{"compound": "In2Au4BiSb", "space_group": "Amm2", "system": "2 + 2 superlattice", "method": "r²SCAN", "mean Bi–neighbor distance (5 nearest neighbors) [Å]": 2.967}